Pd2Sr3 [#148], (0001) facet by r²SCAN+rVV10 → surface energy γ 0.69 J/m^2
ScAlN2 [P4/nmm], (110) surface, 10.8 Å film by optB88-vdW (remark: doubtful: it includes the strain energy of another functional's geometry) → surface energy γ 1.20 J/m^2
Ti2OF5 [#139], (101) facet, terminated by a half layer of F, with Ti beneath by r2SCAN meta-GGA → surface energy γ 0.65 J/m^2
Cu3Tb3Sb4 [#220], (110) facet, terminated by a half layer of TbCu, with Sb beneath by r2SCAN meta-GGA → surface energy γ 1.10 J/m^2
Zr2ScP [#63], (001) facet, 12.5 Å thick layer by MS-PBEl (remark: doubtful: it includes the strain energy of another functional's geometry) → surface energy γ 2.02 J/m^2
CdHg2Te2S [#36], (100) facet by r²SCAN+rVV10 → surface energy γ 0.23 J/m^2
Al3Fe4Si [#139], (110) facet by r2SCAN meta-GGA → surface energy γ 1.71 J/m^2
IrO3 [#167], (11-20) facet, 12.0 Å thick layer by vdW-DF2 (remark: doubtful: it includes the strain energy of another functional's geometry) → surface energy γ 1.04 J/m^2
MnPt4Zn3 [I4/mmm], (114) surface, ending in MnPt4Zn3 over MnPt4Zn3 by r2SCAN meta-GGA → surface energy γ 1.53 J/m^2
SnGeO4 [P-421m], (201) surface by r²SCAN+rVV10 → surface energy γ 1.47 J/m^2
AlZnRh2 [#225], (110) facet by r2SCAN meta-GGA → surface energy γ 2.12 J/m^2
cubic perovskite CoSrO3, (211) facet by r2SCAN meta-GGA → surface energy γ 0.88 J/m^2
Ba3CO3Cl4 [#62], (010) facet, Cl-terminated, with Ba and O beneath by r2SCAN meta-GGA → surface energy γ 0.37 J/m^2
Tb3InS6 [Pnnm], (010) surface, ending in half a plane of In over S by r2SCAN meta-GGA → surface energy γ 0.86 J/m^2
Cd2Au4Ca [#139], (100) facet, 10.6 Å thick layer by r2SCAN meta-GGA → surface energy γ 1.05 J/m^2
zincochromite (Cr2ZnO4), (311) facet by r2SCAN meta-GGA (remark: may be polar) → surface energy γ 1.93 J/m^2
Be2Mn2Al3Ir5Se16 [P2/m], (100) surface by r2SCAN meta-GGA (remark: may be polar) → surface energy γ 0.79 J/m^2
normal spinel Al2MgO4, (110) facet, terminated by a half layer of Al, with O beneath by r2SCAN meta-GGA → surface energy γ 2.09 J/m^2; vs measured: Al2MgO4 (spinel, Fd-3m): mean surface energy = 1.8 J/m² (surface enthalpy, derived indirectly, oxide melt solution calorimetry)
Cd2SiTe4 [#82], (100) facet by r²SCAN+rVV10 → surface energy γ 0.56 J/m^2
Zr2Ge3 [#59], (001) facet by r2SCAN meta-GGA → surface energy γ 1.17 J/m^2
C10H8 [#14], (110) facet by r²SCAN+rVV10 → surface energy γ 0.12 J/m^2
Heusler GaMnRu2 [#225], (110) facet by r2SCAN meta-GGA → surface energy γ 2.44 J/m^2
CuWTi [#129], (103) facet by DFT (PBEsol) → surface energy γ 2.65 J/m^2
Ti2CdO5 [#63], (001) facet by r2SCAN meta-GGA → surface energy γ 0.72 J/m^2